{"formula": "trimagnesium dinitride (Mg3N2)", "sg": "#206", "case": "N vacancy, at (0, 0, 0), Wyckoff 8a", "xc": "r2SCAN with HSE06 band edges", "transition level ε(2+/3+) measured from the VBM [eV]": 0.29, "transition level ε(2+/3+) measured down from the CBM [eV]": 2.46, "transition level ε(1+/2+) measured from the VBM [eV]": 1.09, "transition level ε(1+/2+) measured down from the CBM [eV]": 1.67, "transition level ε(0/1+) measured from the VBM [eV]": 2.72, "transition level ε(0/1+) measured down from the CBM [eV]": 0.03}